DFT results

Formula  Space group  Theory  Result
monoclinic Ba2Ga2SiO7  P2_1  r²SCAN + spin-orbit coupling  valence-band spin-splitting energy 7 meV; energy separation of the spin-split conduction bands 0.00 meV
triclinic C7H11N3O2S  P-1  r²SCAN + spin-orbit coupling  valence-band spin-splitting energy 0.00 meV; coefficient α of the SOC-induced valence-band spin splitting 0.00 eV Å; energy separation of the spin-split conduction bands 0.00 meV; conduction-band spin-splitting constant α 0.00 eV Å
monoclinic C14H12ClCuN2O4  C2/c  r²SCAN + spin-orbit coupling  valence-band spin-splitting energy 0.00 meV; coefficient α of the SOC-induced valence-band spin splitting 0.00 eV Å; energy separation of the spin-split conduction bands 0.00 meV; conduction-band spin-splitting constant α 0.00 eV Å
monoclinic Rb3Bi2ScS6  C2/m  r²SCAN + spin-orbit coupling  valence-band spin-splitting energy 0.00 meV; coefficient α of the SOC-induced valence-band spin splitting 0.00 eV Å; energy separation of the spin-split conduction bands 0.00 meV; conduction-band spin-splitting constant α 0.00 eV Å
KYCdSe3  Cmcm  r²SCAN + spin-orbit coupling  valence-band spin-splitting energy 0.00 meV; coefficient α of the SOC-induced valence-band spin splitting 0.00 eV Å; energy separation of the spin-split conduction bands 0.00 meV; conduction-band spin-splitting constant α 0.00 eV Å
monoclinic Zr2ON2  Cm  r²SCAN + spin-orbit coupling  valence-band spin-splitting energy 0.00 meV; energy separation of the spin-split conduction bands 0.00 meV
Ag2PoI4  I4/m  r²SCAN + spin-orbit coupling  valence-band spin-splitting energy 0.00 meV; coefficient α of the SOC-induced valence-band spin splitting 0.00 eV Å; energy separation of the spin-split conduction bands 0.00 meV; conduction-band spin-splitting constant α 0.00 eV Å
rhombohedral CsNaHg2Br6  R-3  r²SCAN + spin-orbit coupling  valence-band spin-splitting energy 0.00 meV; coefficient α of the SOC-induced valence-band spin splitting 0.00 eV Å; energy separation of the spin-split conduction bands 0.00 meV; conduction-band spin-splitting constant α 0.00 eV Å
triclinic C6H10  P-1  r²SCAN + spin-orbit coupling  valence-band spin-splitting energy 0.00 meV; coefficient α of the SOC-induced valence-band spin splitting 0.00 eV Å; energy separation of the spin-split conduction bands 0.00 meV; conduction-band spin-splitting constant α 0.00 eV Å
rhombohedral Ba3AgBiO6  R-3c  r²SCAN + spin-orbit coupling  valence-band spin-splitting energy 0.00 meV; coefficient α of the SOC-induced valence-band spin splitting 0.00 eV Å; energy separation of the spin-split conduction bands 0.00 meV; conduction-band spin-splitting constant α 0.00 eV Å
shortite Na2Ca2(CO3)3  -  r²SCAN + spin-orbit coupling  valence-band spin-splitting energy 0.00 meV; energy separation of the spin-split conduction bands 0.00 meV
orthorhombic ordered ZrSe0.5S1.5  Pmn2_1  r²SCAN + spin-orbit coupling  valence-band spin-splitting energy 6 meV; coefficient α of the SOC-induced valence-band spin splitting 0.25 eV Å; energy separation of the spin-split conduction bands 0.00 meV; conduction-band spin-splitting constant α 0.10 eV Å
monoclinic CsTlSe4  Cm  r²SCAN + spin-orbit coupling  valence-band spin-splitting energy 150 meV; energy separation of the spin-split conduction bands 110 meV
rhombohedral Na2SrAg2Sb2  R-3m  r²SCAN + spin-orbit coupling  valence-band spin-splitting energy 0.00 meV; coefficient α of the SOC-induced valence-band spin splitting 0.00 eV Å; energy separation of the spin-split conduction bands 0.00 meV; conduction-band spin-splitting constant α 0.00 eV Å
triclinic CaMoON2  P1  r²SCAN + spin-orbit coupling  valence-band spin-splitting energy 0.00 meV; energy separation of the spin-split conduction bands 2 meV; conduction-band spin-splitting constant α 0.09 eV Å
triclinic C17H16N2O  P1  r²SCAN + spin-orbit coupling  valence-band spin-splitting energy 0.00 meV; energy separation of the spin-split conduction bands 0.00 meV
tetragonal ordered Hf0.5Ti0.5O2  I4_1md  r²SCAN + spin-orbit coupling  valence-band spin-splitting energy 0.00 meV; energy separation of the spin-split conduction bands 16 meV; conduction-band spin-splitting constant α 0.16 eV Å
orthorhombic TeS2  Pbcn  r²SCAN + spin-orbit coupling  valence-band spin-splitting energy 0.00 meV; coefficient α of the SOC-induced valence-band spin splitting 0.00 eV Å; energy separation of the spin-split conduction bands 0.00 meV; conduction-band spin-splitting constant α 0.00 eV Å